## monoclinic Sr2Mn2SnO8 (space group C2/m, #12)
r2SCAN+U results
average on-site force constant of Sr: 142 N/m
average on-site force constant of Mn: 424 N/m
average on-site force constant of Sn: 425 N/m
average on-site force constant of O: 205 N/m

## half-Heusler yttrium platinum antimonide
DFT-r2SCAN results
average on-site force constant of Y: 155 N/m
average on-site force constant of Pt: 105 N/m
average on-site force constant of Sb: 131 N/m

## tetragonal manganese(II) hexafluoroarsenate (Mn(AsF6)2) (space group I-42d, #122)
r2SCAN+U results
average on-site force constant of Mn: 121 N/m
average on-site force constant of As: 832 N/m
average on-site force constant of F: 190 N/m

## CoVO4 (space group Cmcm)
r2SCAN+U results
average on-site force constant of Co: 442 N/m
average on-site force constant of V: 741 N/m
average on-site force constant of O: 283 N/m

## δ-Sb2Te
r2SCAN+rVV10 results
average on-site force constant of Sb: 81 N/m
average on-site force constant of Te: 64 N/m

## orthorhombic calcium azide (Ca(N3)2) (space group Fddd, #70)
DFT-r2SCAN results
average on-site force constant of Ca: 94 N/m
average on-site force constant of N: 715 N/m

## CaLaCoNbO6 (space group Pc)
r2SCAN+U results
average on-site force constant of Ca: 106 N/m
average on-site force constant of La: 186 N/m
average on-site force constant of Co: 164 N/m
average on-site force constant of Nb: 465 N/m
average on-site force constant of O: 174 N/m

## orthorhombic La2AgGaSe5 (space group Cmc2_1, #36)
r2SCAN+rVV10 results
average on-site force constant of Ag: 36 N/m
average on-site force constant of La: 99 N/m
average on-site force constant of Ga: 140 N/m
average on-site force constant of Se: 99 N/m

## rhombohedral La2MgMnO6 (space group R-3, #148)
r2SCAN+U results
average on-site force constant of La: 175 N/m
average on-site force constant of Mg: 204 N/m
average on-site force constant of Mn: 488 N/m
average on-site force constant of O: 185 N/m

## orthorhombic Sr4TiRuO8 (space group Cmmm, #65)
DFT-r2SCAN results
average on-site force constant of Sr: 109 N/m
average on-site force constant of Ti: 297 N/m
average on-site force constant of Ru: 539 N/m
average on-site force constant of O: 160 N/m

## hexagonal LuCuO2 (space group P6_3/mmc, #194)
DFT-r2SCAN results
average on-site force constant of Lu: 227 N/m
average on-site force constant of Cu: 178 N/m
average on-site force constant of O: 211 N/m

## A15 Ta3Sn
DFT-r2SCAN results
average on-site force constant of Ta: 162 N/m
average on-site force constant of Sn: 190 N/m

## orthorhombic KCeF4 (space group Pnma, #62)
r2SCAN+U results
average on-site force constant of K: 52 N/m
average on-site force constant of Ce: 228 N/m
average on-site force constant of F: 78 N/m

## triclinic selenium monosulfide (SeS) (space group P1, #1)
r2SCAN+rVV10 results
average on-site force constant of Se: 117 N/m
average on-site force constant of S: 130 N/m

## Ti2CN (space group P4/mmm)
DFT-r2SCAN results
average on-site force constant of Ti: 242 N/m
average on-site force constant of C: 266 N/m
average on-site force constant of N: 230 N/m

## ZnCoON (space group P4/nmm)
DFT-r2SCAN results
average on-site force constant of Zn: 145 N/m
average on-site force constant of Co: 279 N/m
average on-site force constant of O: 169 N/m
average on-site force constant of N: 219 N/m

## TlBiPo2 (space group R-3m)
r2SCAN+rVV10 results
average on-site force constant of Tl: 25 N/m
average on-site force constant of Bi: 53 N/m
average on-site force constant of Po: 56 N/m

## tetragonal BaZn2Si2 (space group I4/mmm, #139)
DFT-r2SCAN results
average on-site force constant of Ba: 91 N/m
average on-site force constant of Zn: 64 N/m
average on-site force constant of Si: 110 N/m

## monoclinic CuVO(SeO3)2 (space group P2_1/c, #14)
r2SCAN+rVV10 results
average on-site force constant of Cu: 191 N/m
average on-site force constant of V: 476 N/m
average on-site force constant of Se: 513 N/m
average on-site force constant of O: 241 N/m

## Ca2MnInO5 (space group P21)
r2SCAN+U results
average on-site force constant of Ca: 126 N/m
average on-site force constant of Mn: 294 N/m
average on-site force constant of In: 281 N/m
average on-site force constant of O: 163 N/m

## tetragonal Sr5Sn3 (space group I4/mcm, #140)
DFT-r2SCAN results
average on-site force constant of Sr: 48 N/m
average on-site force constant of Sn: 63 N/m

## orthorhombic diphosphorus trisulfide (P2S3) (space group Pmn2_1, #31)
r2SCAN+rVV10 results
average on-site force constant of P: 210 N/m
average on-site force constant of S: 154 N/m

## triclinic Al11O15N (space group P1, #1)
DFT-r2SCAN results
average on-site force constant of Al: 365 N/m
average on-site force constant of O: 294 N/m
average on-site force constant of N: 438 N/m

## cubic MnCu4Sn (space group F-43m, #216)
DFT-r2SCAN results
average on-site force constant of Mn: 59 N/m
average on-site force constant of Cu: 118 N/m
average on-site force constant of Sn: 94 N/m

## Rb2SrV4O12 (space group P4/nbm)
DFT-r2SCAN results
average on-site force constant of Rb: 34 N/m
average on-site force constant of Sr: 96 N/m
average on-site force constant of V: 800 N/m
average on-site force constant of O: 256 N/m

## monoclinic rhodium diantimonide (RhSb2) (space group P2_1/c, #14)
DFT-r2SCAN results
average on-site force constant of Rh: 204 N/m
average on-site force constant of Sb: 163 N/m